{"formula": "Pd2GeSi", "sg": "Pmma", "xc": "DFT (PBEsol)", "unit-cell volume [Å³]": 117.4, "number of atoms in the cell": 8, "volume per atom [Å³]": 14.67}
{"formula": "TiRuAs", "sg": "P-62m", "xc": "r2SCAN meta-GGA", "unit-cell volume [Å³]": 134.1, "number of atoms in the cell": 9, "volume per atom [Å³]": 14.90}
{"formula": "rhombohedral GdTlS2", "sg": "R-3m", "xc": "DFT (PBEsol)", "unit-cell volume (hexagonal axes, 12 atoms) [Å³]": 306.5, "volume per atom [Å³]": 25.54}
{"formula": "rhombohedral Ni3InSnS2", "sg": "R-3m", "xc": "r2SCAN meta-GGA", "unit-cell volume (hexagonal axes, 21 atoms) [Å³]": 340.4}
{"formula": "trigonal Sr2SnSe3", "sg": "P-3m1", "xc": "DFT-LDA", "unit-cell volume (6 atoms) [Å³]": 168.1, "volume per atom [Å³]": 28.02}
{"formula": "tetragonal ScTi2Si2", "sg": "P4/mbm", "xc": "HSE06 hybrid DFT", "unit-cell volume (10 atoms) [Å³]": 160.9}
{"formula": "tetragonal CuBr", "sg": "P4/nmm", "xc": "r2SCAN meta-GGA", "unit-cell volume [Å³]": 91.12, "number of atoms in the cell": 4}
{"formula": "tetragonal RuIr", "sg": "P4/mmm", "xc": "PET-OMat-S (machine-learned potential)", "unit-cell volume (2 atoms) [Å³]": 28.25}
{"formula": "hexagonal Sc2Mo3Mn4Ga3C6", "sg": "P-62m", "xc": "r2SCAN meta-GGA", "unit-cell volume (18 atoms) [Å³]": 215.8}
{"formula": "TaVSbTe6", "sg": "C2/c", "xc": "r2SCAN+rVV10", "unit-cell volume [Å³]": 4164, "number of atoms in the cell": 144, "volume per atom [Å³]": 28.92}
{"formula": "tetragonal Be2CoS3", "sg": "I-4m2", "xc": "r2SCANh", "unit-cell volume (Z = 2) [Å³]": 189.0, "volume per atom [Å³]": 15.75}
{"formula": "orthorhombic Cu2Se", "sg": "Pca21", "xc": "r2SCAN+rVV10", "unit-cell volume (24 atoms) [Å³]": 390.5, "volume per atom [Å³]": 16.27}
{"formula": "monoclinic La4NAsSb2", "sg": "P2/m", "xc": "r2SCAN meta-GGA", "unit-cell volume [Å³]": 235.1, "number of formula units Z": 1}
{"formula": "hexagonal Ta2CrCN2", "sg": "P-6m2", "xc": "PET-OMat-S (machine-learned potential)", "unit-cell volume [Å³]": 61.71, "number of atoms in the cell": 6, "volume per atom [Å³]": 10.29}
{"formula": "tetragonal HgZn2SeTe2", "sg": "I-4m2", "xc": "DFT (PBE)", "unit-cell volume [Å³]": 367.7, "number of formula units Z": 2}
{"formula": "triclinic AlGa4NP4", "sg": "P1", "xc": "r2SCAN meta-GGA", "unit-cell volume [Å³]": 180.5, "number of formula units Z": 1}
{"formula": "cubic V3CrRu4", "sg": "Im-3m", "xc": "PET-OMat-S (machine-learned potential)", "unit-cell volume (16 atoms) [Å³]": 216.7}
{"formula": "monoclinic Au4Ag4GaSn", "sg": "C2", "xc": "DFT (PBEsol)", "unit-cell volume (20 atoms) [Å³]": 346.0}
{"formula": "tetragonal Y2O2Te", "sg": "I4/mmm", "xc": "r2SCAN meta-GGA", "unit-cell volume (Z = 2) [Å³]": 191.9, "volume per atom [Å³]": 19.19}
{"formula": "monoclinic C10H14Cl2F5N3Ti", "sg": "C2/c", "xc": "r2SCAN+rVV10", "unit-cell volume [Å³]": 1456, "number of formula units Z": 4}
{"formula": "rhombohedral PbMg2As2O8", "sg": "R-3", "xc": "r2SCAN meta-GGA", "unit-cell volume (hexagonal axes, Z = 3) [Å³]": 476.3}
{"formula": "hexagonal Ti3ZnN2", "sg": "P63/mmc", "xc": "r2SCAN meta-GGA", "unit-cell volume (Z = 2) [Å³]": 142.3}
{"formula": "cubic Mo4MnGaSe8", "sg": "F-43m", "xc": "DFT (PBEsol)", "unit-cell volume (56 atoms) [Å³]": 1135}
{"formula": "monoclinic SnGeSb4Te8", "sg": "Cm", "xc": "PET-MAD-S 1.6+D3(BJ) (machine-learned potential)", "unit-cell volume [Å³]": 892.2, "number of formula units Z": 2, "volume per atom [Å³]": 31.86}